Crystal; Space group; Theory; Remark; Net moment [μB/formula unit]
CrAu8; I4/mmm; r2SCAN+rVV10; -; 4.48
CsGdHgSe₃; Cmcm, No. 63; PBE+U; other calculations of this phase find no net moment; 7.00
Fe₃In₂Mo₃; R-3m, No. 166; PW91; another spin order may be lower; 4.30
As₂₃BrSe₂₃TcTe₂₄; P1, No. 1; r2SCAN+rVV10; -; 3.00
CsGeRh; P4/nmm, No. 129; PBE; -; 0.00
BiCdCl₆Li; R3, No. 146; r2SCAN+rVV10; -; 0.00
Ag2FeCuP2O8; P-4; PBEsol; another spin order may be lower; 5.00
orthorhombic B₂Ru; -; r2SCAN; -; 0.00
CuMn₂P₂Rb; P4/nmm, No. 129; r2SCAN+rVV10; -; 0.00
monoclinic Cl₆InLi₃; C2/m, No. 12; r2SCAN+rVV10; -; 0.00
F₆MoRb; R-3, No. 148; HSE03; another spin order may be lower; 1.00
B₄CoLaOs₃; P2, No. 3; r2SCAN; -; 0.00
Ba₂O₆PrSb; R-3, No. 148; r2SCAN; 4f moments left out; 0.00
H₄Hg₂Zr₃; I4/mmm, No. 139; r2SCAN+rVV10; -; 0.00
isoferroplatinum (FePt₃); -; LDA; not the ground state; 4.06
BeCaH₄; I4₁/a, No. 88; r2SCAN; -; 0.00
Cl₄CoK; I4₁/a, No. 88; r2SCAN+U; -; 0.00
Y5Pb3; P63/mcm; MS2; -; 0.00
Be3P2; P42/nmc; r2SCAN; -; 0.00
CCr₂Ga; P6₃/mmc, No. 194; r2SCAN0; in its own antiferromagnetic order; 0.00
Cu₃Sb₄Y₃; I-43d, No. 220; r2SCAN; -; 0.00
BeH₂; I-42d, No. 122; r2SCAN; -; 0.00
BrClNp₂O₂; P4mm, No. 99; r2SCAN; -; 8.00
YCo2Ga5; Immm; r2SCAN; -; 0.00